Simulation summary

Task: estimate the DFT-PBE result for F7RbW (space group P6_3mc, #186).
Answer: cell volume 503.3 Å³ and number of atoms in the cell 18

Q: What does DFT-PBEsol give for Ag2CuSn4 (space group C2/m, #12)?
A: The cell volume (14 atoms) is 300.1 Å³.

Q: What does DFT-r2SCAN give for NbScSi2 (space group P2_1/m, #11)?
A: The cell volume is 130.7 Å³ and the number of formula units Z is 2.

Task: estimate the r2SCAN+rVV10 result for CuGa2In2PSb2Te2 (space group I-4m2, #119).
Answer: cell volume (20 atoms) 566.6 Å³

Q: What does DFT-PBEsol give for Hg5S3SnTe3 (space group Cm, #8)?
A: The cell volume (Z = 2) is 586.0 Å³.

Task: estimate the DFT (LDA) result for Au2AgSn (space group I-4m2).
Answer: cell volume 143.9 Å³ and number of formula units Z 2

Q: What does DFT-PBEsol give for Ba3OSi (space group Pm-3m, #221)?
A: The cell volume is 148.0 Å³ and the number of formula units Z is 1.

Task: estimate the DFT-PBEsol result for Bi2Na (space group Fd-3m, #227).
Answer: cell volume 803.5 Å³, number of atoms in the cell 24 and volume per atom 33.48 Å³

Task: estimate the DFT-r2SCAN result for PdRb2S2 (space group Immm, #71).
Answer: cell volume (Z = 2) 264.9 Å³ and volume per atom 26.49 Å³

Q: What does PET-OMat-S (machine-learned potential) give for ordered Sn1.5Ge0.5C (space group P3m1, #156)?
A: The cell volume (6 atoms) is 121.8 Å³.

Task: estimate the Stillinger-Weber (force field) result for CdS2Zn (space group R3m, #160).
Answer: cell volume (hexagonal axes) 265.9 Å³ and number of formula units Z 3

Task: estimate the HSEsol result for Ta2V (space group P4/nmm, #129).
Answer: cell volume 96.89 Å³, number of atoms in the cell 6 and volume per atom 16.15 Å³

Task: estimate the DFT-r2SCAN result for ordered Ga0.4Al0.6P0.2Sb0.8 (space group R3m, #160).
Answer: cell volume (hexagonal axes, 30 atoms) 819.9 Å³

Q: What does vdW-DF2 give for InF3 (space group R-3c)?
A: The cell volume (hexagonal axes) is 372.0 Å³ and the number of formula units Z is 6.

Q: What does r2SCAN+D3(BJ) give for MgAsSe3 (space group R-3)?
A: The cell volume (hexagonal axes) is 741.0 Å³, the number of formula units Z is 6 and the volume per atom is 24.70 Å³.

Q: What does DFT-r2SCAN give for Ba12Ca6Sr (space group R-3, #148)?
A: The cell volume (hexagonal axes) is 3435 Å³ and the number of atoms in the cell is 57.